{"compound": "Sr2Zn15In2", "space_group": "R-3m", "method": "r²SCAN", "unit cell volume (hexagonal axes, 57 atoms) [Å³]": 994.1, "volume per atom [Å³]": 17.44}
{"compound": "Ca3Ge4B12", "space_group": "P2/m", "method": "PBE", "unit-cell volume [Å³]": 257.1, "number of atoms in the cell": 19}
{"compound": "CdZnMg6O8", "space_group": "Cm, No. 8", "method": "MACE-MPA-0 (machine-learned potential)", "conventional cell volume [Å³]": 406.1, "number of formula units Z": 2}
{"compound": "HgNaKF6", "space_group": "P312, No. 149", "method": "HISS+SOC", "unit cell volume [Å³]": 162.7, "number of formula units Z": 1}
{"compound": "Al2GaSc3N6", "space_group": "P3m1, No. 156", "method": "PBEsol", "unit-cell volume (24 atoms) [Å³]": 298.5}
{"compound": "HgAg2SiSe3S", "space_group": "Cm, No. 8", "method": "HSE06+D3", "conventional cell volume [Å³]": 380.2, "number of formula units Z": 2, "volume per atom [Å³]": 23.76}
{"compound": "Sr3TeS2", "space_group": "C2/m, No. 12", "method": "r²SCAN+rVV10", "conventional cell volume [Å³]": 726.7, "number of formula units Z": 4, "volume per atom [Å³]": 30.28}
{"compound": "Al3Ti2Zr2", "space_group": "Cmmm, No. 65", "method": "PBEsol", "unit-cell volume (Z = 2) [Å³]": 245.7}
{"compound": "InAuSe2", "space_group": "R3m, No. 160", "method": "r²SCAN", "unit-cell volume (hexagonal axes, Z = 3) [Å³]": 273.9, "volume per atom [Å³]": 22.82}
{"compound": "ZnLu2O4", "space_group": "Pnma, No. 62", "method": "r²SCAN", "unit cell volume [Å³]": 385.3, "number of formula units Z": 4}
{"compound": "Ga6P2AsSb3", "space_group": "P3m1, No. 156", "method": "r²SCAN+SOC", "cell volume V [Å³]": 298.3, "number of atoms in the cell": 12}
{"compound": "Cu2CdPb", "space_group": "Fm-3m", "method": "r²SCAN", "volume of the unit cell (Z = 4) [Å³]": 289.5}
{"compound": "FeAl2O4", "space_group": "Fd-3m", "method": "r²SCAN", "unit cell volume [Å³]": 537.6, "number of formula units Z": 8}
{"compound": "pyrargyrite (Ag3SbS3)", "method": "HSE06+D3", "unit cell volume (hexagonal axes, 42 atoms) [Å³]": 883.7}
{"compound": "MnAgTe2", "space_group": "Cm, No. 8", "method": "PBEsol", "volume of the conventional unit cell [Å³]": 199.1, "number of formula units Z": 2, "volume per atom [Å³]": 24.89}
{"compound": "GaCuAg4As", "space_group": "P4/mmm, No. 123", "method": "r²SCAN-L", "unit cell volume [Å³]": 125.1, "number of atoms in the cell": 7}